Computed values

| Formula | Space group | Method | Result |
|---|---|---|---|
| MgZn3Te4 | P-43m | DFT (r2SCAN) | unit cell volume (8 atoms) 239.0 Å³ |
| LaZrSbO6 | P312, no. 149 | PET-MAD-S 1.6 (machine-learned potential) | unit cell volume 130.4 Å³; number of formula units Z 1 |
| Ag2Pd3Zn | P4/mmm, no. 123 | r2SCAN+rVV10 | unit cell volume (6 atoms) 90.58 Å³ |
| Si7C | Amm2, no. 38 | DFT (r2SCAN) | unit cell volume (Z = 2) 278.7 Å³ |